Computed values

Al3As2Sb [P3m1, #156], substitutional Si on the Sb site (SiSb), 1 in 4 by RPBE (remark: doubtful: it includes the strain energy of another functional's geometry) → substitutional energy 0.8 eV
Ba2NaOsO6 [Fm-3m, #225], substitutional Zr on the Ba site (ZrBa), 1 in 8 by PET-OMat-S (machine-learned potential) → substitutional energy -1.1 eV
CoFe [R-3m, #166], substitutional Rh on the Fe site (RhFe), 1 in 16 by DFT-PBE → substitutional energy -0.1 eV
TaNbMoP3 [R3], Te substituting for P, 1 in 12 by PET-OMat-S (machine-learned potential) → substitutional energy 2.6 eV
Hf2TiSe6 [P-3m1, #164], substitutional Nb on the Ti site (NbTi), 1 in 4 by DFT-PBE (remark: doubtful: it includes the strain energy of another functional's geometry) → substitutional energy 1.0 eV
Zr2CS MAX phase [P63/mmc], N substituting for C, 1 in 8 by DFT (LDA) (remark: doubtful: it includes the strain energy of another functional's geometry) → substitutional energy -2.1 eV
WMoTe4 [P-3m1, #164], substitutional Sb on the Te site (SbTe) (site 3 of 4), 1 in 24 by MACE-MPA-0 (machine-learned potential) (remark: doubtful: it includes the strain energy of another functional's geometry) → substitutional energy 1.1 eV
Ti2Pt2GeSi [P-4m2], P substituting for Ge, 1 in 4 by MACE-MPA-0 (machine-learned potential) → substitutional energy 0.4 eV
GaN (gallium nitride), substitutional C on the N site (CN), 1 in 18 by DFT-r2SCAN (remark: doubtful: it includes the strain energy of another functional's geometry) → substitutional energy 3.8 eV
CuAu-ordered Ga2PAs [P-4m2], S substituting for P, 1 in 8 by MACE-MPA-0 (machine-learned potential) → substitutional energy -0.2 eV
Na7Al3O8 [P-1], Si substituting for Al (site 2 of 3), 1 in 6 by DFT-PBEsol → substitutional energy 0.9 eV
Au5Sn [R32], Pb substituting for Sn, 1 in 4 by PET-OMAD-S (machine-learned potential) → substitutional energy 0.6 eV
CoAgCu2Al6 [P3m1, #156], substitutional Mg on the Cu site (MgCu) (next to 3 Ag and 8 Al), 1 in 6 by MACE-MPA-0 (machine-learned potential) → substitutional energy 1.8 eV
GeSe (germanium selenide), substitutional Sb on the Se site (SbSe) in a sheet, under -1% of biaxial strain in its plane, 1 in 16 by DFT-PBE → substitutional energy 1.8 eV
Hf2SSe3 [P-3m1, #164], substitutional As on the S site (AsS), 1 in 6 by DFT (LDA) (remark: doubtful: it includes the strain energy of another functional's geometry) → substitutional energy 2.5 eV
Ge3Si3N8 [Imm2], Al substituting for Ge (4-fold site), 1 in 6 by DFT (LDA) (remark: doubtful: it includes the strain energy of another functional's geometry) → substitutional energy -0.7 eV
Zn2BiNbN4 [Pm, #6], substitutional Pb on the Bi site (PbBi), under -0.75% of biaxial strain in the (010) plane (on the ordered crystal's own axes), 1 in 4 by DFT-PBE (remark: doubtful: it includes the strain energy of another functional's geometry) → substitutional energy 0.5 eV
W3MoGeSi7 [Amm2, #38], substitutional Hf on the W site (HfW) (next to 10 Si), 1 in 6 by DFT-PBEsol (remark: doubtful: it includes the strain energy of another functional's geometry) → substitutional energy -0.1 eV
Ga5Al2PAs6 [Cm, #8], substitutional Te on the As site (TeAs) (site 5 of 6), 1 in 18 by PET-OMat-S (machine-learned potential) → substitutional energy 0.5 eV
MnHg2S3 [I-4m2, #119], substitutional Bi on the Hg site (BiHg), 1 in 8 by AM05 (remark: doubtful: it includes the strain energy of another functional's geometry) → substitutional energy 1.2 eV
Cd5BeS3Se3 [P3m1, #156], substitutional Cl on the S site (ClS) (site 1 of 3), 1 in 12 by DFT-PBEsol (remark: doubtful) → substitutional energy 0.6 eV
TaV4Mo [F-43m, #216], substitutional Nb on the vanadium site (Nb_V), 1 in 16 by MACE-MPA-0 (machine-learned potential) → substitutional energy 1.0 eV
CaMg2Bi2 [P-3m1, #164], substitutional Li on the Mg site (LiMg), 1 in 12 by DFT-r2SCAN → substitutional energy 0.2 eV